First-principles data

[r2SCAN meta-GGA] CaTaO2N (Pmc21, orthorhombic): one-dimensional root-mean-square displacement of tantalum at 0 K = 2.7 pm, one-dimensional root-mean-square displacement of tantalum at room temperature = 5.5 pm